DFT results

Task: estimate the r2SCAN meta-GGA result for Pd2Pt5Ta (#139).
Answer: intraband plasma frequency 3.55 eV, rms Fermi velocity ⟨v_F²⟩^(1/2) 2.70 ×10⁵ m/s, product of electrical resistivity ρ and carrier mean free path λ 13.5 ×10⁻¹⁶ Ω m², smallest intraband plasma frequency 2.58 eV, ω_p,max 3.94 eV and best-axis ρλ 11.4 ×10⁻¹⁶ Ω m²